Simulation summary

Hf2FeZn (P4/mmm, #123) was studied in r2SCAN + spin-orbit coupling, where its iron orbital moment m_orb for S ∥ c equals 0.051 μB and its m_orb(Zn) for M ∥ [110] equals -0.002 μB.
Within r2SCAN + spin-orbit coupling, TaMnCoIr (Pmmm, #47) is found to have an orbital moment per Co atom (M ∥ a) of 0.065 μB.
Within r2SCAN + spin-orbit coupling, Ti2CoRh (P4/mmm, #123) is found to have a titanium orbital moment m_orb for S ∥ c of -0.004 μB, a cobalt orbital moment m_orb for S ∥ c of 0.043 μB, an orbital moment per Ti atom (M ∥ a) of -0.002 μB and an orbital moment per Co atom (M ∥ a) of 0.043 μB.
Within r2SCAN + spin-orbit coupling, Ta2Co3Ru (P6_3/mmc, #194) is found to have a tantalum orbital moment m_orb for S ∥ c of -0.002 μB, a cobalt orbital moment m_orb for S ∥ c of 0.096 μB and a m_orb(Co) for M ∥ [120] of 0.104 μB.
Within r2SCAN + spin-orbit coupling, Ni2PtAl (I-4m2, #119) is found to have a platinum orbital moment m_orb for S ∥ c of 0.050 μB and an orbital moment per Pt atom (M ∥ a) of 0.032 μB.
Within r2SCAN + spin-orbit coupling, Fe2CoP (I-4, #82) is found to have a cobalt orbital moment m_orb for S ∥ c of 0.046 μB and an orbital moment per Co atom (M ∥ a) of 0.053 μB.
Within r2SCAN + spin-orbit coupling, Ni (Fm-3m) is found to have an orbital moment per Ni atom (M ∥ a) of 0.044 μB.
WCrCo2 (P4/mmm, #123) was studied in r2SCAN + spin-orbit coupling, where its chromium orbital moment m_orb for S ∥ c equals -0.034 μB.
Ta2MnCoIr2Zn2 (P-4m2) was studied in r2SCAN + spin-orbit coupling, where its tantalum orbital moment m_orb for S ∥ c equals -0.016 μB, its cobalt orbital moment m_orb for S ∥ c equals 0.063 μB and its orbital moment per Co atom (M ∥ a) equals 0.060 μB.
orthorhombic MnFeP (Pnma) was studied in r2SCAN + spin-orbit coupling, where its iron orbital moment m_orb for S ∥ c equals 0.021 μB.
Within r2SCAN + spin-orbit coupling, Fe2Co2NiIrAl2 (P-4m2) is found to have a nickel orbital moment m_orb for S ∥ c of 0.029 μB and an orbital moment per Ni atom (M ∥ a) of 0.038 μB.
Within r2SCAN + spin-orbit coupling, MnRh4Zn2Sn (P4/mmm, #123) is found to have a rhodium orbital moment m_orb for S ∥ c of -0.006 μB.
Within r2SCAN + spin-orbit coupling, Sc2Co2Sn (Cmmm, #65) is found to have an orbital magnetic moment of scandium with spins along the b axis of -0.005 μB, an orbital magnetic moment of cobalt with spins along the b axis of 0.057 μB and a cobalt orbital moment m_orb for S ∥ c of 0.053 μB.
WCoIr2 (Amm2, #38) was studied in r2SCAN + spin-orbit coupling, where its cobalt orbital moment m_orb for S ∥ c equals 0.062 μB.
NiPt6Al2 (Fmmm, #69) was studied in r2SCAN + spin-orbit coupling, where its orbital moment per Ni atom (M ∥ a) equals -0.012 μB.
Within r2SCAN + spin-orbit coupling, VCrFe14 (Cmmm) is found to have an orbital moment per V atom (M ∥ a) of -0.025 μB and a vanadium orbital moment m_orb for S ∥ c of -0.024 μB.